Computed values

At the r²SCAN level, CuHgPO$_{4}$ (No. 12) shows a mean Bader basin volume (Cu) of 10.6 Å³, a mean Bader basin volume (Hg) of 24.9 Å³, a mean Bader basin volume (P) of 2.9 Å³ and a mean Bader basin volume (O) of 14.5 Å³.
At the GGA-PBEsol level, MgAgInSn (Cm) (remark: without LO-TO splitting) shows a top optical phonon of 218 cm⁻¹.
At the r²SCAN+rVV10 level, amorphous In72Mg28 oxide (remark: a learned potential made the glass) shows a density of 6.060 g/cm³, a Young's modulus of 111.919 GPa, a mean coordination of the cations of 5.356, a mean bond length of 2.125 Å and a formation energy of -2.032 eV/atom.
According to r²SCAN+rVV10, RbBiTeSe (No. 160) has an energy above hull of 23 meV/atom, a cohesive energy of 2.94 eV/atom, a density of 5.95 g/cm³ and a formation energy with spin-orbit coupling of -0.729 eV/atom.
At the r²SCAN+rVV10 level, CuV$_{4}$Te$_{8}$ (No. 216) (remark: metallic, and in good metals electrons carry most of the heat) shows a bulk over shear modulus of 2.16, a longitudinal sound speed of 3.69 km/s, a transverse sound speed of 1.97 km/s, a mean sound speed of 2.20 km/s, a Debye temperature of 224 K and a minimum lattice thermal conductivity of 0.50 W/(m K).
At the r²SCAN level, CoGaAl$_{2}$ (No. 63) shows a reflectance (450 nm) of 57 %, a reflectance (550 nm) of 53 %, a reflectance (633 nm) of 54 % and a reflectance (650 nm) of 54 %.
At the r²SCAN level, Mg$_{8}$IrAu$_{2}$ (No. 12) shows a states at Fermi level with spin-orbit coupling of 0.35 per eV per atom.
At the r²SCAN with HSE06 band edges level, the V$_\text{Ge}$ defect in zinc metagermanate ilmenite shows a unpaired electrons (charge -3) of 1 and a unpaired electrons (charge -4) of 0.00.